Calculations on FeIrZn (#63) with r2SCAN yield a density of states at the Fermi energy including spin-orbit interaction of 0.49 per eV per atom and a cohesive energy E_c including the spin-orbit interaction of 4.33 eV per atom.
Calculations on Ba2Zn4In3Sn (#115) with r2SCAN yield a density of states at the Fermi energy including spin-orbit interaction of 0.43 per eV per atom.
With r2SCAN, we obtain for La3Pd3Au (#12) a density of states at the Fermi energy including spin-orbit interaction of 0.69 per eV per atom.
Calculations on Ba2Mg5Sn3 (#72) with r2SCAN yield a density of states at the Fermi energy including spin-orbit interaction of 0.25 per eV per atom.
Calculations on Au3GaAl (#59) with r2SCAN yield a density of states at the Fermi energy including spin-orbit interaction of 0.24 per eV per atom.
Calculations on Zr3Mn2Pt (#123) with r2SCAN yield a density of states at the Fermi energy including spin-orbit interaction of 0.98 per eV per atom and a cohesive energy E_c including the spin-orbit interaction of 5.09 eV per atom.
Calculations on Ba2RuPtGa6 (#166) with r2SCAN yield a density of states at the Fermi energy including spin-orbit interaction of 0.36 per eV per atom.